With HSE06 + SOC, we obtain for C12H2AgBr2N4 (P-1, No. 2) an intrinsic Seebeck coefficient along the direction of highest electrical conductivity at room temperature of -27 μV/K, an intrinsic Seebeck coefficient along the direction of highest electrical conductivity at 600 K of 55 μV/K, an intrinsic Seebeck coefficient along the direction of highest electrical conductivity at 900 K of 64 μV/K, an intrinsic thermopower along the second most conductive direction at room temperature of -107 μV/K, an intrinsic thermopower along the second most conductive direction at 600 K of -14 μV/K and an intrinsic thermopower along the second most conductive direction at 900 K of 7 μV/K.
Calculations on LaCuZnAs2 (P3m1) with DFT-r2SCAN yield an electron effective mass for density of states calculations of 1.0 mₑ, an effective density of states for electrons at room temperature of 2.6e+19 cm^-3, an energy separation between the two lowest conduction bands of 1.31 eV, a hole effective mass of 0.32 mₑ, a m*_DOS,h of 0.67 mₑ and an effective valence band density of states (300 K) of 1.4e+19 cm^-3.
Calculations on Ir3Si(001) on a Lu2O3(100) substrate with r2SCAN+rVV10 (remark: this method failed a lab check: work of separation) yield a work of separation of 1.70 J/m2.
Calculations on ZrRhIn2 (I4/mmm, No. 139) with DFT-r2SCAN (remark: metallic, and in good metals electrons carry most of the heat) yield a B/G ratio of 2.25, a longitudinal acoustic velocity of 4.46 km/s, a transverse wave speed cT of 2.36 km/s, an average sound velocity of 2.64 km/s, a Debye characteristic temperature of 291 K and a κ_min of 0.70 W m-1 K-1.
With r2SCAN+U, we obtain for CuCr2O6 (P-1, No. 2) a C24 of 22.9 GPa, a C25 of 4.4 GPa, a C26 of 10.9 GPa, a C34 of 18.2 GPa, a C35 of -17.3 GPa and a C36 of -7.4 GPa.
With r2SCAN+rVV10, we obtain for TbMg(110) on a MgF2(110) substrate (remark: this method failed a lab check: work of separation) a work of separation of 0.81 J/m2.
With DFT-r2SCAN, we obtain for Pd2IrO6 (Pnnm, No. 58) a C11 of 255 GPa, a C12 of 184 GPa, a C13 of 137 GPa, a C22 of 277 GPa, a C23 of 153 GPa and a C33 of 389 GPa.
Calculations on AuSb2 (P-3m1) with r2SCAN+rVV10 yield an electronic DOS at the Fermi energy of 0.50 per eV per atom.
With DFT-PBEsol, we obtain for B11 TiAu a density of electronic states g(E) within roughly 0.2 eV on either side of the Fermi level of 0.525 states/eV per atom, a mean carrier speed at the Fermi energy of 4.228 10⁵ m/s, an isotropic shear modulus μ (Hill approximation) of 70.05 GPa, an aggregate Young's modulus Y (VRH) of 183.7 GPa, a polycrystalline Poisson's ratio ν (Hill average) of 0.311 and a longitudinal wave velocity of the polycrystalline aggregate of 4.541 km/s.
Calculations on Ir-193 Mossbauer data on Y3Rh2IrIn3 (P-62m, No. 189) with DFT-r2SCAN yield a δ(Ir) relative to metallic Ir of 0.54 mm/s.
Calculations on a native Ga interstitial (Ga_i) in chalcopyrite-ordered InGaAs2 (under the most favorable growth conditions for the defect) with r2SCAN+rVV10 with HSE06 band edges (remark: further charges may be stable) yield a defect formation enthalpy with the Fermi energy at midgap of 2.21 eV.
Calculations on HgP2 (P6_3/mmc, No. 194) with r2SCAN+rVV10 yield a B0 of 34 GPa.
With r2SCAN+rVV10 with HSE06 band edges, we obtain for the Ba4As2O(001)/CsCuO(100) heterojunction a valence band step from CsCuO to Ba4As2O of 1.31 eV and a conduction band step from CsCuO to Ba4As2O of 0.256 eV.
Calculations on NH4CuPO4·H2O (Pmn21) with r2SCAN+rVV10 yield a calculated smallest direct band-gap energy Eg,dir of 0.42 eV.
With DFT-r2SCAN, we obtain for LaHfF7 (P21) a B/G ratio of 1.87, a longitudinal acoustic velocity of 3.93 km/s, a transverse wave speed cT of 2.19 km/s, an average sound velocity of 2.44 km/s, a Debye characteristic temperature of 281 K and a κ_min of 0.69 W m-1 K-1.
With DFT-HSE06, we obtain for Zn2TiSnO6 (R3, No. 146) (lattice parameters set to Zn2TiGeO6 values) a lowest optical-branch frequency at the BZ center (negative for an imaginary mode) of 132.5 cm-1.